Crystal, Space group, Theory, Result
FeIn(BO3)2, R-3, r2SCAN+U, root-mean-square displacement of iron along the c axis at 298 K 0.064 Å; rms thermal displacement of Fe atoms normal to the c axis at 298 K 0.061 Å; root-mean-square displacement of indium along the c axis at 298 K 0.063 Å; rms thermal displacement of In atoms normal to the c axis at 298 K 0.061 Å; root-mean-square displacement of boron along the c axis at 298 K 0.073 Å; rms thermal displacement of B atoms normal to the c axis at 298 K 0.062 Å
Ba3Al2As4, Pnma, r2SCAN+rVV10, "RMS atomic displacement (As, a axis, 298 K) 0.102 Å; rms vibrational amplitude of As in the b direction at 298 K 0.102 Å; root-mean-square displacement of arsenic along the c axis at 298 K 0.098 Å"
SrGeOS2, P212121, DFT (r2SCAN), "RMS atomic displacement (O, a axis, 298 K) 0.110 Å; rms vibrational amplitude of O in the b direction at 298 K 0.105 Å; root-mean-square displacement of oxygen along the c axis at 298 K 0.124 Å; RMS atomic displacement (S, a axis, 298 K) 0.133 Å; rms vibrational amplitude of S in the b direction at 298 K 0.117 Å; root-mean-square displacement of sulfur along the c axis at 298 K 0.129 Å"
Zr3GeO, Cmcm, DFT (r2SCAN), "RMS atomic displacement (Zr, a axis, 298 K) 0.064 Å; rms vibrational amplitude of Zr in the b direction at 298 K 0.064 Å; root-mean-square displacement of zirconium along the c axis at 298 K 0.060 Å; RMS atomic displacement (Ge, a axis, 298 K) 0.063 Å; rms vibrational amplitude of Ge in the b direction at 298 K 0.072 Å; root-mean-square displacement of germanium along the c axis at 298 K 0.065 Å"
MnPtPaO6, C2/c, DFT (r2SCAN), "RMS atomic displacement (Mn, a axis, 298 K) 0.064 Å; rms vibrational amplitude of Mn in the b direction at 298 K 0.076 Å; root-mean-square displacement of manganese along the c axis at 298 K 0.069 Å; RMS atomic displacement (Pt, a axis, 298 K) 0.053 Å; rms vibrational amplitude of Pt in the b direction at 298 K 0.057 Å; root-mean-square displacement of platinum along the c axis at 298 K 0.062 Å"
Ba2Sn, Pnma, DFT (r2SCAN), "RMS atomic displacement (Ba, a axis, 298 K) 0.155 Å; rms vibrational amplitude of Ba in the b direction at 298 K 0.152 Å; root-mean-square displacement of barium along the c axis at 298 K 0.143 Å; RMS atomic displacement (Sn, a axis, 298 K) 0.149 Å; rms vibrational amplitude of Sn in the b direction at 298 K 0.135 Å; root-mean-square displacement of tin along the c axis at 298 K 0.135 Å"
YPO4, P21/c, DFT (r2SCAN), "RMS atomic displacement (Y, a axis, 298 K) 0.072 Å; rms vibrational amplitude of Y in the b direction at 298 K 0.065 Å; root-mean-square displacement of yttrium along the c axis at 298 K 0.070 Å; RMS atomic displacement (P, a axis, 298 K) 0.059 Å; rms vibrational amplitude of P in the b direction at 298 K 0.062 Å; root-mean-square displacement of phosphorus along the c axis at 298 K 0.062 Å"
ZnGaON, Pmc21, DFT (r2SCAN), "RMS atomic displacement (O, a axis, 298 K) 0.076 Å; rms vibrational amplitude of O in the b direction at 298 K 0.070 Å; root-mean-square displacement of oxygen along the c axis at 298 K 0.070 Å; RMS atomic displacement (N, a axis, 298 K) 0.066 Å; rms vibrational amplitude of N in the b direction at 298 K 0.072 Å; root-mean-square displacement of nitrogen along the c axis at 298 K 0.074 Å"